Calculated properties

| Crystal | Symmetry | Method | Result |
|---|---|---|---|
| Ir$_{3}$O$_{5}$ | Pmn2$_{1}$ | r2SCAN | cell volume V 181.3 Å³; number of atoms in the cell 16; volume per atom 11.33 Å³ |
| GeIr$_{4}$Si$_{3}$ | Pm | PET-OMat-S (machine-learned potential) | cell volume V 119.5 Å³; number of formula units Z 1 |
| Ge$_{2}$SbScTe$_{5}$ | P3m1 | rev-vdW-DF2 | cell volume V (Z = 1) 262.4 Å³; volume per atom 29.16 Å³ |
| KBaBi | P63/mmc | r2SCAN | cell volume V (Z = 2) 245.8 Å³; volume per atom 40.97 Å³ |
| AlBr$_{6}$Rh | C2 | SevenNet-0+D3(BJ) (machine-learned potential) | cell volume V (Z = 2) 429.1 Å³ |
| Ru4GeSi | P4/mmm | HISS | cell volume V 87.75 Å³; number of formula units Z 1 |
| Ba$_{2}$O$_{9}$Sn$_{3}$Sr | P$\bar{3}$m1 | PBE | cell volume V (15 atoms) 216.5 Å³ |
| rock-salt LaO | - | PW91 | cell volume V (Z = 4) 138.5 Å³ |
| Ni$_{4}$O$_{8}$Sr | R$\bar{3}$m | r2SCAN+U | cell volume V (hexagonal axes) 498.4 Å³; number of formula units Z 3 |
| SnSi5C6 | P3m1 | PBE | cell volume V (12 atoms) 137.1 Å³ |
| BaO$_{6}$SrTi$_{2}$ | Amm2 | SevenNet-l3i5 (machine-learned potential) | cell volume V 258.6 Å³; number of atoms in the cell 20; volume per atom 12.93 Å³ |
| ZnBeSnSiN4 | I-4 | r2SCAN | cell volume V (Z = 2) 169.8 Å³; volume per atom 10.61 Å³ |
| CuSbSr$_{2}$ | Fm$\bar{3}$m | WC | cell volume V (16 atoms) 462.2 Å³; volume per atom 28.89 Å³ |
| EuHg$_{6}$Na | P$\bar{6}$m2 | r2SCAN | cell volume V 202.1 Å³; number of formula units Z 1 |
| PbSe$_{3}$TeZn$_{3}$ | Imm2 | PBEsol | cell volume V (Z = 4) 832.6 Å³ |
| Cr$_{4}$CuPt$_{15}$ | P4/mmm | r2SCAN | cell volume V (20 atoms) 295.6 Å³ |